First-principles data

* Ba3SrSi8 [R32]: PET-OMAD-S (machine-learned potential) average linear thermal expansion coefficient at 300 K 10.49 ppm/K, Grüneisen constant γ at 300 K 1.073, heat capacity Cp at 300 K 276.5 J/(mol K), entropy S at T = 298.15 K 380.2 J/(mol K)